First-principles data

Task: estimate the DFT-PBEsol result for SnGeC2 [P-4m2].
Answer: unit-cell volume 55.29 Å³ and number of atoms in the cell 4

Q: What does DFT-r2SCAN give for Cu2S2Se2SiZn [C2]?
A: The unit-cell volume (16 atoms) is 310.9 Å³ and the volume per atom is 19.43 Å³.

Q: What does r2SCAN, at 300 K with vibrations give for hexagonal close-packed Zr?
A: The unit-cell volume (2 atoms) is 47.28 Å³.

Task: estimate the r2SCAN+SOC result for GeRu4Si [P4/mmm].
Answer: unit-cell volume 90.35 Å³, number of formula units Z 1 and volume per atom 15.06 Å³